Simulation summary

Task: estimate the DFT-r2SCAN result for intermetallic Nb2CuGa3 (P63/mmc, no. 194).
Answer: magnitude of the Cu quadrupole coupling constant 11.4 MHz, position of the highest-frequency peak in the copper NQR spectrum 5.70 MHz, main component Vzz of the EFG tensor at Ga -3.84 ×10²¹ V/m², asymmetry parameter η of the Ga EFG tensor 0.79, magnitude of the Ga quadrupole coupling constant 15.9 MHz and position of the highest-frequency peak in the gallium NQR spectrum 8.72 MHz

Task: estimate the r2SCAN+U result for scandium aluminum vanadium oxide (ScAlV2O6) (P1, no. 1).
Answer: magnitude of the Al quadrupole coupling constant 2.11 MHz and position of the highest-frequency peak in the aluminum NQR spectrum 0.614 MHz

Task: estimate the DFT-r2SCAN result for scandium zinc germanide (ScZnGe) (P63/mmc, no. 194).
Answer: magnitude of the Ge quadrupole coupling constant 2.97 MHz and position of the highest-frequency peak in the germanium NQR spectrum 0.495 MHz

Task: estimate the r2SCAN+U result for barium copper palladium fluoride (BaCuPdF6) (C2, no. 5).
Answer: magnitude of the Cu quadrupole coupling constant 138 MHz and position of the highest-frequency peak in the copper NQR spectrum 69.0 MHz

Q: What does DFT-r2SCAN give for Sr2Co5B4 (Fmmm)?
A: The magnitude of the B quadrupole coupling constant is 0.503 MHz and the position of the highest-frequency peak in the boron NQR spectrum is 0.252 MHz.

Q: What does DFT-r2SCAN give for intermetallic CaPd4Zn2Al (R-3m, no. 166)?
A: The magnitude of the Zn quadrupole coupling constant is 12.3 MHz, the position of the highest-frequency peak in the zinc NQR spectrum is 3.69 MHz, the main component Vzz of the EFG tensor at Al is -0.98 ×10²¹ V/m², the asymmetry parameter η of the Al EFG tensor is 0.00, the magnitude of the Al quadrupole coupling constant is 3.46 MHz and the position of the highest-frequency peak in the aluminum NQR spectrum is 1.04 MHz.

Q: What does DFT-r2SCAN give for intermetallic Mg5InAl (P4/mmm, no. 123)?
A: The magnitude of the Al quadrupole coupling constant is 5.89 MHz and the position of the highest-frequency peak in the aluminum NQR spectrum is 1.77 MHz.

Q: What does DFT-r2SCAN give for dicalcium nitride (Fd-3m, no. 227)?
A: The magnitude of the N quadrupole coupling constant is 0.499 MHz and the position of the highest-frequency peak in the nitrogen NQR spectrum is 0.374 MHz.